Calculated properties

- CrSbO4 (I4_1md, No. 109), start: HSE06: G₀W₀@HSE06 band gap by G0W0 from HSE06 3.30 eV, least direct gap within one spin by G0W0 from HSE06 3.93 eV, splitting of the conduction edge between the spins by G0W0 from HSE06 0.00 eV, splitting of the valence edge between the spins by G0W0 from HSE06 0.00 eV
- Cr(OH)2 (C2/m), start: HSE06: G₀W₀@HSE06 band gap by G0W0 from HSE06 4.41 eV, least direct gap within one spin by G0W0 from HSE06 4.62 eV, splitting of the conduction edge between the spins by G0W0 from HSE06 0.00 eV, splitting of the valence edge between the spins by G0W0 from HSE06 0.00 eV